Calculated properties

Crystal & Space group & Method & Result \\
\hline
monoclinic Br5 Mn1 Np1 & #15 & r2SCAN+U & Mn atomic magnetic moment μ(Mn) 4.45 μ_B; Np atomic magnetic moment μ(Np) 3.80 μ_B \\
monoclinic Cl7 Np1 Rb3 & #8 & r2SCAN+rVV10 & Np atomic magnetic moment μ(Np) 2.87 μ_B \\
cubic C1 Y3 Zn1 & #221 & r2SCAN & Y atomic magnetic moment μ(Y) 0.06 μ_B; Zn atomic magnetic moment μ(Zn) 0.23 μ_B; C atomic magnetic moment μ(C) -0.04 μ_B \\
monoclinic Be1 Rb1 Se3 Ti1 & #11 & r2SCAN+rVV10 & Ti atomic magnetic moment μ(Ti) 0.81 μ_B \\
TiFeSb & F-43m & r2SCAN & Ti atomic magnetic moment μ(Ti) -0.84 μ_B; Fe atomic magnetic moment μ(Fe) 2.04 μ_B \\
rhombohedral Na4 Pu1 S8 Sc3 & #166 & r2SCAN & Pu atomic magnetic moment μ(Pu) 4.64 μ_B \\
GdNi2B2C & I4/mmm & r2SCAN & Gd atomic magnetic moment μ(Gd) 6.93 μ_B; Ni atomic magnetic moment μ(Ni) 0.12 μ_B; C atomic magnetic moment μ(C) -0.03 μ_B \\
C6H18Cl2N18NiO4 & P3 & r2SCAN+rVV10 & Ni atomic magnetic moment μ(Ni) 1.61 μ_B \\
rhombohedral Fe9 La1 Ti2 & #166 & r2SCAN & La atomic magnetic moment μ(La) -0.29 μ_B; Ti atomic magnetic moment μ(Ti) -1.29 μ_B \\
monoclinic Ag3 Cl6 I2 Mn1 & #12 & r2SCAN+U+rVV10 & Mn atomic magnetic moment μ(Mn) 3.97 μ_B; I atomic magnetic moment μ(I) -0.23 μ_B \\
monoclinic Fr5 O6 Os1 & #12 & r2SCAN & Os atomic magnetic moment μ(Os) 0.40 μ_B \\
BaMg2IrIn & P4/mmm & r2SCAN & Ba atomic magnetic moment μ(Ba) 0.05 μ_B \\